DFT results

When Se vacancy in BaHgSe2 (Pmc21) (site 2a at 0 0.23 0.62) is calculated with DD-RSH-CAM (remark: further charges may be stable), the ε(2+/0) − Ev is 1.34 eV, the Ec − ε(2+/0) is 0.57 eV, the ε(0/2−) − Ev is 1.42 eV and the Ec − ε(0/2−) is 0.48 eV.